Simulation summary

Compound	Symmetry	System	Theory	BEEF-vdW hydrogen adsorption energy E_ads [eV]	BEEF-vdW sulfur adsorption energy E_ads [eV]	Hydrogen adsorption energy minus sulfur adsorption energy with the BEEF-vdW functional [eV]
Pd16B3	C2/c	(001) surface	BEEF-vdW, on RPBE's structures	-0.32	-1.87	1.55